Computed values

tetragonal TaTiH4 (I4_1/amd), element: H | PBEsol, harmonic | ratio of the lowest phonon gap's upper edge to its lower (1 if there is no gap) by PBEsol: 1.11 | zero-point energy by PBEsol: 171.1 meV per atom | vibrational entropy at 298 K by PBEsol: 67.8 J/(mol K) | mean frequency of H's vibrations by PBEsol: 1289 cm⁻¹ | mean force constant of H by PBEsol: 99 N/m
CaPb3 (Pm-3m) | PET-OMAD-S (machine-learned potential) | mean linear thermal expansion coefficient at 300 K: 23.86 10⁻⁶/K | mean Grüneisen parameter at 300 K: 2.045 | heat capacity at constant pressure at 300 K: 102.76 J/(mol K) | entropy at 298.15 K: 211.96 J/(mol K)